Calculated properties

| compound | symmetry | functional | result |
|---|---|---|---|
| LaCoAl | C2/m | DFT (PBEsol) | volume of the conventional unit cell (Z = 4) 232.7 Å³ |
| Li$_3$Cr$_2$O$_5$ | P1 | r2SCAN+U | unit cell volume (Z = 2) 168.2 Å³ |
| InAl4P5 | I-4m2 | DFT-LDA | conventional cell volume 420.2 Å³; number of atoms in the cell 20 |
| HfTe$_4$ | P2$_1$/m | vdW-DF3-opt2 | volume of the unit cell (10 atoms) 324.2 Å³ |
| Ge2Si7Cl | R-3m | r2SCAN+rVV10 | cell volume V (hexagonal axes, 60 atoms) 1290 Å³ |
| AuSeO$_4$ | I$\bar{4}$ | SOGGA | cell volume 176.4 Å³; number of formula units Z 2 |
| Ba$_4$Zn$_2$As$_2$BiSb | Pm | r2SCAN meta-GGA | unit cell volume 358.2 Å³; number of atoms in the cell 10 |
| Sc$_2$NiZnSi$_2$ | Pmm2 | r2SCAN meta-GGA | volume of the conventional unit cell 94.71 Å³; number of atoms in the cell 6; volume per atom 15.78 Å³ |
| Rb$_2$ZrBrCl$_5$ | I4mm | MS1 | volume of the unit cell (18 atoms) 579.3 Å³; volume per atom 32.18 Å³ |
| YSc$_3$Sb$_3$Te | Amm2 | PET-OMat-S (machine-learned potential) | conventional cell volume (16 atoms) 426.2 Å³ |
| YTeF | P$\bar{6}$m2 | PET-MAD-S 1.6 (machine-learned potential) | unit cell volume 63.38 Å³; number of formula units Z 1; volume per atom 21.13 Å³ |
| magnesium aluminum oxide spinel | Fd$\bar{3}$m | PET-OMATPES (a learned potential that was trained on r2SCAN), at its own relaxed structure and not DFT's | conventional cell volume (56 atoms) 527.5 Å³ |
| Rh$_3$Ni | R$\bar{3}$m | MACE-MPA-0 (machine-learned potential) | volume of the unit cell (hexagonal axes, Z = 3) 162.3 Å³; volume per atom 13.53 Å³ |
| BaAl2 | Fd-3m | r2SCAN meta-GGA | unit cell volume 613.8 Å³; number of atoms in the cell 24 |
| rhombohedral elemental antimony | R$\bar{3}$m | PET-OMat-S (machine-learned potential) | cell volume V (hexagonal axes, 6 atoms) 192.3 Å³ |
| δ-Al$_3$Ni$_2$ | - | DFT (PBEsol) | unit cell volume 67.48 Å³; number of formula units Z 1; volume per atom 13.50 Å³ |